orthorhombic AlZn3Hf2 (space group Fmmm) by DFT (r2SCAN) → plasma frequency 3.77 eV, rms Fermi velocity 4.83 ×10⁵ m/s, resistivity times mean free path 17.6 ×10⁻¹⁶ Ω m², lowest plasma frequency 3.50 eV, highest plasma frequency 4.17 eV, resistivity times mean free path along best axis 15.5 ×10⁻¹⁶ Ω m²
cubic AlPdRhSc (space group F-43m) by DFT (r2SCAN) → plasma frequency 5.58 eV, rms Fermi velocity 5.67 ×10⁵ m/s, resistivity times mean free path 9.41 ×10⁻¹⁶ Ω m²
orthorhombic Rh3Co3V2 (space group Pmmm) by DFT (r2SCAN) → plasma frequency 3.97 eV, rms Fermi velocity 3.44 ×10⁵ m/s, resistivity times mean free path 11.8 ×10⁻¹⁶ Ω m², lowest plasma frequency 3.66 eV, highest plasma frequency 4.24 eV, resistivity times mean free path along best axis 10.9 ×10⁻¹⁶ Ω m²
tetragonal Ni2Y3B2N3 (space group I4/mmm) by DFT (r2SCAN) → plasma frequency 3.53 eV, rms Fermi velocity 4.67 ×10⁵ m/s, resistivity times mean free path 19.2 ×10⁻¹⁶ Ω m², lowest plasma frequency 2.42 eV, highest plasma frequency 3.96 eV, resistivity times mean free path along best axis 15.1 ×10⁻¹⁶ Ω m²
Hf2CoIr (space group Fm-3m) by DFT (r2SCAN) → plasma frequency 3.13 eV, rms Fermi velocity 4.65 ×10⁵ m/s, resistivity times mean free path 24.7 ×10⁻¹⁶ Ω m²
NbNi4Ga (space group C2/m) by DFT (r2SCAN) → plasma frequency 3.39 eV, rms Fermi velocity 2.82 ×10⁵ m/s, resistivity times mean free path 14.1 ×10⁻¹⁶ Ω m², lowest plasma frequency 2.49 eV, highest plasma frequency 3.99 eV, resistivity times mean free path along best axis 9.47 ×10⁻¹⁶ Ω m²
rhombohedral Pa3Ca5N8 (space group R-3m) by DFT (r2SCAN) → plasma frequency 1.62 eV, rms Fermi velocity 1.80 ×10⁵ m/s, resistivity times mean free path 38.4 ×10⁻¹⁶ Ω m², lowest plasma frequency 1.42 eV, highest plasma frequency 1.96 eV, resistivity times mean free path along best axis 26.1 ×10⁻¹⁶ Ω m²
orthorhombic La5Sb2As2 (space group Cmce) by r2SCAN+rVV10 → plasma frequency 2.00 eV, rms Fermi velocity 2.29 ×10⁵ m/s, resistivity times mean free path 30.3 ×10⁻¹⁶ Ω m², lowest plasma frequency 1.80 eV, highest plasma frequency 2.26 eV, resistivity times mean free path along best axis 24.0 ×10⁻¹⁶ Ω m²
orthorhombic ZnPt2Pd2 (space group Immm) by DFT (r2SCAN) → plasma frequency 4.75 eV, rms Fermi velocity 3.51 ×10⁵ m/s, resistivity times mean free path 9.90 ×10⁻¹⁶ Ω m², lowest plasma frequency 2.83 eV, highest plasma frequency 6.38 eV, resistivity times mean free path along best axis 5.55 ×10⁻¹⁶ Ω m²
cubic InCu4Ca (space group F-43m) by DFT (r2SCAN) → plasma frequency 5.19 eV, rms Fermi velocity 5.86 ×10⁵ m/s, resistivity times mean free path 11.8 ×10⁻¹⁶ Ω m²
orthorhombic Ti6NiN4 (space group Cmcm) by DFT (r2SCAN) → plasma frequency 2.98 eV, rms Fermi velocity 2.81 ×10⁵ m/s, resistivity times mean free path 17.0 ×10⁻¹⁶ Ω m², lowest plasma frequency 2.34 eV, highest plasma frequency 3.74 eV, resistivity times mean free path along best axis 11.0 ×10⁻¹⁶ Ω m²
rhombohedral ZrInS2 (space group R-3m) by r2SCAN+rVV10 → plasma frequency 4.33 eV, rms Fermi velocity 6.24 ×10⁵ m/s, resistivity times mean free path 17.4 ×10⁻¹⁶ Ω m², lowest plasma frequency 2.22 eV, highest plasma frequency 5.06 eV, resistivity times mean free path along best axis 12.9 ×10⁻¹⁶ Ω m²
tetragonal Ru2CrScC (space group P4/mmm) by DFT (r2SCAN) → plasma frequency 2.30 eV, rms Fermi velocity 3.89 ×10⁵ m/s, resistivity times mean free path 38.7 ×10⁻¹⁶ Ω m², lowest plasma frequency 2.22 eV, highest plasma frequency 2.44 eV, resistivity times mean free path along best axis 34.9 ×10⁻¹⁶ Ω m²
ReOBr4 (space group I4/m) by r2SCAN+rVV10 → plasma frequency 0.73 eV, rms Fermi velocity 1.28 ×10⁵ m/s, resistivity times mean free path 129 ×10⁻¹⁶ Ω m², lowest plasma frequency 0.73 eV, highest plasma frequency 0.74 eV, resistivity times mean free path along best axis 125 ×10⁻¹⁶ Ω m²
C14 Laves phase Cr2Ti by DFT (r2SCAN) → plasma frequency 3.64 eV, rms Fermi velocity 3.55 ×10⁵ m/s, resistivity times mean free path 13.7 ×10⁻¹⁶ Ω m², lowest plasma frequency 3.42 eV, highest plasma frequency 3.75 eV, resistivity times mean free path along best axis 13.6 ×10⁻¹⁶ Ω m²
SrMgPd2Ga4 (space group R-3m) by DFT (r2SCAN) → plasma frequency 4.93 eV, rms Fermi velocity 7.20 ×10⁵ m/s, resistivity times mean free path 16.2 ×10⁻¹⁶ Ω m², lowest plasma frequency 2.89 eV, highest plasma frequency 5.68 eV, resistivity times mean free path along best axis 13.0 ×10⁻¹⁶ Ω m²
monoclinic GaAuMg3 (space group C2/m) by DFT (r2SCAN) → plasma frequency 6.00 eV, rms Fermi velocity 9.18 ×10⁵ m/s, resistivity times mean free path 13.6 ×10⁻¹⁶ Ω m², lowest plasma frequency 4.46 eV, highest plasma frequency 7.07 eV, resistivity times mean free path along best axis 10.7 ×10⁻¹⁶ Ω m²
monoclinic InIr2Ti6 (space group C2/m) by DFT (r2SCAN) → plasma frequency 2.51 eV, rms Fermi velocity 2.41 ×10⁵ m/s, resistivity times mean free path 19.6 ×10⁻¹⁶ Ω m², lowest plasma frequency 1.86 eV, highest plasma frequency 3.41 eV, resistivity times mean free path along best axis 10.9 ×10⁻¹⁶ Ω m²
orthorhombic Rh5NbHf2 (space group Pbam) by DFT (r2SCAN) → plasma frequency 2.98 eV, rms Fermi velocity 3.73 ×10⁵ m/s, resistivity times mean free path 22.6 ×10⁻¹⁶ Ω m², lowest plasma frequency 2.74 eV, highest plasma frequency 3.37 eV, resistivity times mean free path along best axis 18.5 ×10⁻¹⁶ Ω m²
BaRh2Zn3 (space group Cmcm) by DFT (r2SCAN) → plasma frequency 2.49 eV, rms Fermi velocity 3.57 ×10⁵ m/s, resistivity times mean free path 30.9 ×10⁻¹⁶ Ω m², lowest plasma frequency 1.77 eV, highest plasma frequency 3.09 eV, resistivity times mean free path along best axis 22.1 ×10⁻¹⁶ Ω m²
monoclinic UAc3Ce2N6 (space group C2/m) by DFT (r2SCAN) → plasma frequency 1.52 eV, rms Fermi velocity 2.46 ×10⁵ m/s, resistivity times mean free path 60.0 ×10⁻¹⁶ Ω m², lowest plasma frequency 1.25 eV, highest plasma frequency 1.84 eV, resistivity times mean free path along best axis 47.9 ×10⁻¹⁶ Ω m²
La3Cu3Au2 (space group Cmcm) by DFT (r2SCAN) → plasma frequency 2.97 eV, rms Fermi velocity 3.25 ×10⁵ m/s, resistivity times mean free path 19.4 ×10⁻¹⁶ Ω m², lowest plasma frequency 2.37 eV, highest plasma frequency 3.59 eV, resistivity times mean free path along best axis 14.1 ×10⁻¹⁶ Ω m²
trigonal TiZrCSe (space group P-3m1) by DFT (r2SCAN) → plasma frequency 2.57 eV, rms Fermi velocity 4.65 ×10⁵ m/s, resistivity times mean free path 37.3 ×10⁻¹⁶ Ω m², lowest plasma frequency 2.00 eV, highest plasma frequency 2.81 eV, resistivity times mean free path along best axis 31.1 ×10⁻¹⁶ Ω m²
Fe3PtP4 (space group Pm) by DFT (r2SCAN) → plasma frequency 2.70 eV, rms Fermi velocity 4.63 ×10⁵ m/s, resistivity times mean free path 32.1 ×10⁻¹⁶ Ω m², lowest plasma frequency 2.07 eV, highest plasma frequency 3.16 eV, resistivity times mean free path along best axis 21.8 ×10⁻¹⁶ Ω m²